DFT results

ZrSnO4 (Pmm2) by rigid-ion Morse (force field) -> total-energy difference E − E(ordered I41md) -0.635 meV atom⁻¹